Calculations on B2 TaRu (Pm-3m) with DFT (PBEsol) yield a unit cell volume (Z = 1) of 30.97 Å³ and a volume per atom of 15.48 Å³. Calculations on FeRh2In (Pm-3m) with PET-OMat-S (machine-learned potential) yield a unit cell volume of 244.3 Å³ and a number of atoms in the cell of 16. With DFT (PBEsol), we obtain for CaYPS (R3m) a unit cell volume (hexagonal axes) of 269.4 Å³ and a number of atoms in the cell of 12. Calculations on Tl3PS4 (Pnma) with DFT (PBEsol) yield a unit cell volume (32 atoms) of 831.4 Å³. With DFT (r2SCAN), we obtain for HfRhIrZn (F-43m) a unit cell volume of 244.3 Å³ and a number of atoms in the cell of 16. With r2SCAN+rVV10, we obtain for cubic Rb2GeF6 (Fm-3m) a unit cell volume of 590.4 Å³, a number of formula units Z of 4 and a volume per atom of 16.40 Å³. Calculations on CoPt2Si6 (I4/mmm) with PET-OMat-S (machine-learned potential) yield a unit cell volume (18 atoms) of 271.1 Å³. Calculations on BaCu (Pm-3m) with MACE-MPA-0 (machine-learned potential) yield a unit cell volume (2 atoms) of 62.35 Å³ and a volume per atom of 31.18 Å³. With DFT (r2SCAN), we obtain for V2Al3 (C2/m) a unit cell volume of 143.2 Å³, a number of atoms in the cell of 10 and a volume per atom of 14.32 Å³. Calculations on HfPtAl (P-62m) with PET-MAD-S 1.6 (machine-learned potential) yield a unit cell volume (Z = 3) of 156.6 Å³ and a volume per atom of 17.40 Å³. With DFT (PBEsol), we obtain for ZrSc2Ir6Co3 (C2/m) a unit cell volume (24 atoms) of 337.8 Å³ and a volume per atom of 14.07 Å³. Calculations on GeBiInTe4 (I-4m2) with DFT (PBEsol) yield a unit cell volume (14 atoms) of 429.8 Å³. With DFT (r2SCAN), we obtain for Nb2BS MAX phase a unit cell volume (Z = 2) of 113.7 Å³ and a volume per atom of 14.21 Å³. Calculations on Fe2B (diiron boride) (Fddd) with DFT (r2SCAN) yield a unit cell volume (Z = 16) of 440.2 Å³. Calculations on AlAs (aluminum arsenide) with GFN1-xTB (tight binding) yield a unit cell volume of 173.6 Å³ and a number of formula units Z of 4. With DFT-LDA, we obtain for tetragonal perovskite SnTiO3 a unit cell volume (Z = 1) of 61.54 Å³. Calculations on W2Cu3Zn (P4/mmm) with optB86b-vdW yield a unit cell volume (6 atoms) of 80.51 Å³. With DFT-LDA, we obtain for cubic SrRuO3 (Pm-3m) (remark: doubtful) a unit cell volume of 58.15 Å³, a number of formula units Z of 1 and a volume per atom of 11.63 Å³. With DFT (r2SCAN), we obtain for CaAu3Zn2 (Cmcm) a unit cell volume of 481.7 Å³ and a number of atoms in the cell of 24. Calculations on TiNi15Si4 (P4/mmm) with DFT (r2SCAN) yield a unit cell volume (20 atoms) of 211.8 Å³. With DFT (PBEsol), we obtain for InBSb2 (C222) a unit cell volume of 174.5 Å³ and a number of formula units Z of 2. With optPBE-vdW, we obtain for ZrTa2Ru (P4mm) a unit cell volume (Z = 1) of 72.27 Å³. Calculations on MgZnO2 (R-3m) with SevenNet-0 (machine-learned potential) yield a unit cell volume (hexagonal axes) of 237.8 Å³, a number of formula units Z of 6 and a volume per atom of 9.908 Å³. With DFT (r2SCAN), we obtain for hydrophilite (calcium chloride) a unit cell volume of 168.6 Å³, a number of formula units Z of 2 and a volume per atom of 28.10 Å³.